DFT results

formula, symmetry, case, method, remark, result
CuZr4Se4S4, #216, -, DFT-r2SCAN, -, G-modulus 32.9 GPa; tensile modulus 84.2 GPa; Poisson's ratio ν 0.28; mass density 4.92 g/cc; inverse volume compressibility 64.1 GPa; universal elastic anisotropy index 0.17
ordered Zn0.5Hg0.5Se, #115, -, DFT-HSE06, -, theoretical energy band gap 0.89 eV
face-centered cubic aluminum(100)/trigonal lanthanum oxyselenide (01-11), -, -, r²SCAN+rVV10, -, minimum atom–atom distance between film and substrate 1.84 angstrom; interface dipole potential 1.67 eV
TiV2As3, #26, -, DFT-r2SCAN, -, net spin moment 0.00 Bohr magnetons per atom
P63mc BeO(0001)A on R-3 CaSnO3(0001), -, -, r²SCAN+rVV10, -, work per unit area to separate the interface into two free surfaces 2.65 J/m²; minimum atom–atom distance between film and substrate 1.82 angstrom; interface dipole potential 4.05 eV
CuPdS2, Pmna, (011) surface, DFT-r2SCAN, -, E_vac − E_F 5.39 eV
Y2RhIrAl, Imm2, -, DFT-r2SCAN, -, ρ(300 K) 41.0 μΩ·cm
Ag2PSe4, Cmcm, -, DFT-r2SCAN, -, shortest P–Se distance 2.16 angstrom; shortest Ag–Se distance 2.64 angstrom
CdIn4P4S, #160, positive charge carriers (holes), r²SCAN + SOC, "The undoped crystal's own electrons and holes change the coefficient by 10 μV/K or more up to 10¹⁸ per cm³ at 900 K, and the second set's often at heavier doping and lower temperature too. Those values hang on the gap, and on giving electrons and holes the same relaxation time. r2SCAN usually makes a gap too narrow. HSE06 gives these bands a gap of 1.28 eV", thermopower at 300 K for a doping level of 1e+18 cm⁻³ 465 uV/K; thermopower at 300 K for a doping level of 1e+19 cm⁻³ 276 uV/K; thermopower at 300 K for a doping level of 1e+20 cm⁻³ 128 uV/K; thermopower at 300 K for a doping level of 1e+21 cm⁻³ 33 uV/K
LaNi2B2, #15, -, DFT-r2SCAN, -, 400–700 nm absorption cross section per volume of a sphere in water in the small-particle limit 17 μm²/μm³; 700–1350 nm absorption cross section per volume of a sphere in water in the small-particle limit 6.1 μm²/μm³
La9Al3O2, P-3m1, "(10-10) surface, ending in half a plane of LaAl over 2 La", DFT-r2SCAN, -, E_vac − E_F 2.85 eV
AgCuGeSe3, #9, "(010) face, a half layer of Ag2Se2 termination above CuGe", DFT-r2SCAN, -, E_surf 0.37 J/m²
AgGeSiP3, Cm, "(001) surface, ending in Ag over P", DFT-r2SCAN, -, E_vac − E_F 5.08 eV
Ca3B2S6, C2/c, -, DFT-r2SCAN, -, mean LO phonon frequency ω_LO 34 meV
RbTbS2, #166, at 300 K, r²SCAN+rVV10, -, a-axis lattice thermal conductivity 5.3 W/mK; b-axis lattice thermal conductivity 5.3 W/mK; lattice part of the thermal conductivity along c 3.0 W/mK
Ba2MgZn4Al3, P-4m2, -, DFT-r2SCAN, -, "relative change in magnetic moment per unit volumetric strain, (dM/M)/(dV/V) -0.64; inverse volume compressibility 48.0 GPa"